First-principles data

GFN1-xTB (tight binding) run on CuAu-ordered GaP0.5As0.5 finished: unit cell volume = 92.70 Å³, number of atoms in the cell = 4
rigid-ion Morse (force field) run on BaTiO3 [Amm2] (remark: doubtful) finished: unit cell volume (10 atoms) = 128.2 Å³
rev-vdW-DF2 run on diphosphorus triselenide (P2Se3) [P-3m1, No. 164] finished: unit cell volume (5 atoms) = 106.5 Å³
DFT-r2SCAN run on NiAlP [F-43m] finished: unit cell volume (Z = 4) = 160.2 Å³
r2SCAN+rVV10 run on HgH2S [C2/m, No. 12] finished: unit cell volume (16 atoms) = 295.2 Å³
DFT-r2SCAN run on In4N3Sb [R3m, No. 160] finished: unit cell volume (hexagonal axes) = 479.6 Å³, number of atoms in the cell = 24
r2SCAN+rVV10 run on CsCl-type erbium monoantimonide finished: unit cell volume (2 atoms) = 52.28 Å³, volume per atom = 26.14 Å³
r2SCAN+rVV10 run on AlLi3Cl6 [R3, No. 146] finished: unit cell volume (hexagonal axes) = 710.1 Å³, number of atoms in the cell = 30